Calculated properties

r2SCAN+rVV10 with HSE06 band edges run on P21/c La2SiO5(010) on P-1 Te3SeO8(001) finished: valence offset (film less substrate) = -0.16 eV, conduction offset (film less substrate) = 2.17 eV
DFT-r2SCAN run on Co2 Nb1 Pd1 (space group #123) finished: colour CIELAB (L*) = 86, colour CIELAB (a*) = 0.00, colour CIELAB (b*) = -2, colour CIELAB (C*) = 2